Q: What does DFT (PBE) give for In₂AlGaMg₂O₈ [Pm, monoclinic]?
A: The unit-cell volume is 165.1 Å³ and the number of formula units Z is 1.

Q: What does hybrid DFT (HSE06) give for BaPbSSe [R3m, rhombohedral]?
A: The unit-cell volume (hexagonal axes, Z = 3) is 374.5 Å³.